LDA against the same mixture relaxed again run on ScZr2VN4 [I4/mmm], compare: mixture finished: formation energy with respect to competing phases (LDA) = 135 meV per atom